Calculated properties

[r²SCAN] AlNi14W [P4/mmm, tetragonal]: cohesive energy with spin-orbit coupling = 4.79 eV/atom